compound, symmetry, functional, repeat distance per layer in the bulk [Å], closest interlayer contact distance [Å]
NbSe₂S, P2₁/m, r2SCAN+rVV10, 9.19, 3.83